According to DFT-r2SCAN, RbEr(SeO3)Cl2 (P2_1/c) has a highest phonon frequency of 869 cm-1, a highest longitudinal phonon frequency at gamma of 869 cm-1, a mean phonon frequency of 254 cm-1, a Debye temperature of the mean phonon frequency of 488 K, a widest phonon gap of 137 cm-1 and a zero point energy of 47.3 meV/atom. According to DFT-r2SCAN, Tm2AlSi2 (Immm) has a reflectance (450 nm) of 49 %, a reflectance (550 nm) of 50 %, a reflectance (633 nm) of 52 % and a reflectance (650 nm) of 52 %. According to DFT-HSE06, Zn7Al2(Br2)2(OH)14Cl2F4 (P-1) has a theoretical least direct gap of 3.01 eV and a theoretical band gap with spin-orbit coupling of 2.95 eV. According to DFT-r2SCAN, La2Ir3PdAs4 (P-4m2) has a mean Bader charge (La) of 1.62 e, a mean Bader charge (Ir) of -0.77 e, a mean Bader charge (Pd) of -0.30 e and a mean Bader charge (As) of -0.16 e. According to DFT-r2SCAN, Ga7Al2 (P-31m) has a permittivity at 633 nm (ε1) of -63 and a permittivity at 633 nm (ε2) of 15. At the r2SCAN+rVV10 level, glassy Zn0.62Ge0.3In0.08O1.34 (remark: a learned potential made the glass) shows a mean Born charge (Ge) of 3.34 e, a mean Born charge (In) of 3.21 e, a mean Born charge (O) of -1.92 e and a mean Born charge (Zn) of 2.13 e. According to DFT-r2SCAN, Y3Mg3Zn8 (Immm) has a mean Bader basin volume (Y) of 17.2 Å³, a mean Bader basin volume (Mg) of 10.1 Å³ and a mean Bader basin volume (Zn) of 23.2 Å³. At the r2SCAN+rVV10 level, LaAuTe2 (Pbcm) shows a bulk over shear modulus of 2.40, a longitudinal sound speed of 3.03 km/s, a transverse sound speed of 1.57 km/s, a mean sound speed of 1.75 km/s, a Debye temperature of 170 K and a minimum lattice thermal conductivity of 0.36 W/(m K). According to DFT-PBEsol, the (001) Au2SnBi surface (Pmmn) (7.8 Å film) has a work function of 4.34 eV. According to r2SCAN+rVV10 shifted to the HSE06 gap, C4H14Cl2N2Pd (P2_1/c) has an onset of direct absorption at 1 per μm of 4.20 eV, a theoretical onset above band gap of 0.02 eV, an onset of direct absorption at 10 per μm of 5.50 eV, a direct absorption at 589 nm of 0.00 per μm and an efficiency of an ideal solar cell 0.5 μm thick by direct absorption of 0.0 %. At the r2SCAN with HSE06 band edges level, Li on Mg's site in Mg2NF (I41/amd) (remark: further charges may be stable) shows a transition level above valence band (0/-1) of 1.16 eV and a transition level below conduction band (0/-1) of 2.44 eV. According to r2SCAN+rVV10, YbIn(110) (Pm-3m)/GaP(110) (F-43m) (remark: this method failed a lab check: work of separation) has a work of separation of 1.66 J/m². At the r2SCAN with HSE06 band edges level, the point defect Mg_Al in defect-spinel Al2S3 (site 8e at 0 0.25 0.2) (remark: further charges may be stable) shows a zero phonon line (electron capture at charge 0) of 2.03 eV, a relaxation energy (electron capture at charge 0) of 0.74 eV, a mean phonon energy (electron capture at charge 0) of 40 meV, a lower bound on the Huang Rhys factor (electron capture at charge 0) of 18.4, a classical barrier to nonradiative capture (electron capture at charge 0) of 0.57 eV and an emission peak if radiative (electron capture at charge 0) of 1.29 eV. According to r2SCAN+rVV10 shifted to the HSE06 gap, C3H7KN8O4 (P-1) has a refractive index at long wavelengths of 1.69, an electronic permittivity of 2.86, a refractive index at 589 nm of 1.73, a birefringence at long wavelengths of 0.392, a birefringence at 589 nm of 0.449 and a Abbe number of 23. According to DFT-PBEsol, Na2Al2Se3S (P1) has a volume of 23.6 Å³ per atom. At the r2SCAN+rVV10 level, CuAu3(100) (Pm-3m)/TiN(100) (Fm-3m) shows a work of separation of 1.69 J/m², a shortest distance across of 1.96 Å and a contact potential of 2.15 eV. According to r2SCAN+rVV10 and r2SCAN, anorpiment (As2S3) has an electron Frohlich coupling of 0.718, an electron polaron binding of 25 meV, an electron polaron mass of 0.94 m_e, a hole Frohlich coupling of 0.909, a hole polaron binding of 31 meV and a hole polaron mass of 1.6 m_e. According to DFT-r2SCAN, DyS2 (P4/nmm) has an elastic constant (C11) of 174 GPa, an elastic constant (C12) of 74.5 GPa, an elastic constant (C13) of 53.4 GPa, an elastic constant (C33) of 189 GPa, an elastic constant (C44) of 51.7 GPa and an elastic constant (C66) of 31.1 GPa. According to LAK, InGa3Al2N6 (R3) (remark: doubtful: it includes the strain energy of another functional's geometry) has a formation energy of -0.89 eV per atom. According to r2SCAN+rVV10, SiAsS (P-1) has a shear modulus of 13 GPa and a Young's modulus of 34 GPa. According to DFT-r2SCAN, the (101) Pr5GeSi2 surface (I4/mcm) (top layer Pr, then Pr and Si and, on the other side, top layer Pr, then Si) has a mean surface energy of 1.01 J/m² and a mean tensile surface stress averaged over directions of 0.7 N/m. At the DFT-r2SCAN level, BaPdO3 (P6_3mc) shows a largest longitudinal e of 1.98 C/m², a largest longitudinal d of 15.2 pC/N, a largest shear d of 29.3 pC/N, a size of hydrostatic d of 18.0 pC/N, a largest longitudinal g of 100 mV m/N and a largest thickness coupling k2 of 9.9 %. According to r2SCAN+rVV10, Rb2LiSb (Cmcm) has a nearest neighbours (Li–Sb) of 2.68 Å and a nearest neighbours (Rb–Rb) of 3.67 Å. At the DFT-HSE06 level, Cs4CdSc2Cl12 (R-3m) (+1.12% shear strain between [11-20] and [1-100]) shows a theoretical band gap of 5.02 eV.